Computed values

We ran r2SCAN+rVV10 on CoPt$_2$Te$_6$ [C2/m] and found that its cobalt electric field gradient (V$_{zz}$) is 2.46 ×10²¹ V/m², its η$_Q$(Co) is 0.64, its unsigned quadrupole coupling constant (QCC) of Co is 25.0 MHz and its frequency of the uppermost Co NQR line is 5.12 MHz.
When the (110) surface of C12H12HoNaO12 [C2221] (ending in 2 H (out of H2O) over O (out of H2O) and H, from the bulk band edges) is calculated with r2SCAN+rVV10 (remark: 4f levels left out), the surface electron affinity χ is 3.57 eV.
When Sr$_8$B$_7$O$_2$N$_{11}$S$_4$ [C2] is calculated with HSE06, the calculated energy gap is 1.68 eV.
We ran r2SCAN+rVV10 on scandium thiophosphate [P$\bar{1}$] (for T = 300 K) and found that its median group speed of heat-carrying modes in the direction of best heat conduction is 2.5 km/s and its median phonon lifetime (heat-carrying modes, κ$_{max}$ direction) is 11 ps.
We ran r2SCAN+rVV10 on RbK₂In₃Br₆ [C2/m, #12] and found that its E above hull is 53 meV atom⁻¹, its cohesive energy of the solid is 2.94 eV atom⁻¹ and its crystallographic density D$_x$ is 3.77 g/cm³.
When the point defect $\mathrm{V_{Sn}}$ in Zn$_2$SnSiN$_4$ [Pmn2$_1$] (in equilibrium with the host's decomposition products) is calculated with r2SCAN with HSE06 band edges, the defect formation energy ΔH$_D$,q (q = +4, E$_F$ = E$_V$) is 4.34 eV, the defect formation energy ΔH$_D$,q (q = +3, E$_F$ = E$_V$) is 3.70 eV, the defect formation energy ΔH$_D$,q (q = +2, E$_F$ = E$_V$) is 4.44 eV, the defect formation energy ΔH$_D$,q (q = +1, E$_F$ = E$_V$) is 5.96 eV, the defect formation energy ΔH$_D$,q (q = -1, E$_F$ = E$_V$) is 8.00 eV and the defect formation energy ΔH$_D$,q (q = -2, E$_F$ = E$_V$) is 9.67 eV.
When the point defect $\mathrm{Pt_{i}}$ in melt-quenched amorphous LaO (atomic ratio La:O = 40:60) (E$_F$ = E$_{VBM}$, μ_Pt = E(fcc Pt) per atom, average over sites) is calculated with r²SCAN (remark: the same calculation in HSE06 failed its lab check; a learned potential made the glass), the formation energy in charge state +4 is -2.57 eV, the formation energy in charge state +3 is -2.24 eV, the formation energy in charge state +2 is -1.85 eV, the formation energy in charge state +1 is 0.02 eV, the formation energy in charge state 0 is 0.97 eV and the formation energy in charge state -1 is 4.10 eV.
When Ti$_4$IrAu [P4/mmm] is calculated with r²SCAN, the volume is 16.2 Å3/atom.
We ran r²SCAN on Ta$_2$ReAu$_3$ [P4/mmm] and found that its crystallographic density D$_x$ is 18.50 g/cm³, its energy above the convex hull of competing phases is 111 meV atom⁻¹, its cohesive energy of the solid is 5.73 eV atom⁻¹ and its electronic density of states at the Fermi level N(E$_F$) is 0.54 per eV per atom.
We ran HSE06 on K$_2$SBr$_6$ [Fm$\bar{3}$m] and found that its E$_f$ is -0.84 eV atom⁻¹.
We ran r2SCAN+U on Cs$_2$RbV$_3$F$_{12}$ [P$\bar{1}$] and found that its J$_s$ is 0.23 T.
We ran BEEF-vdW on AgCu$_4$Al$_3$ (11$\bar{2}$0) [P3m1] (6.8 Å thin film) (remark: doubtful: it includes the strain energy of another functional's geometry) and found that its γ$_{surf}$ is 1.08 J/m2.